DFT results

Heusler TmCu2In
functional: r2SCAN
remark: other calculations of this phase find no net moment
magnetic moment: 1.69 μB per formula unit

monoclinic ZrVS3Se [Pm]
functional: LDA
remark: another spin order may be lower
magnetic moment: 0.98 μB per formula unit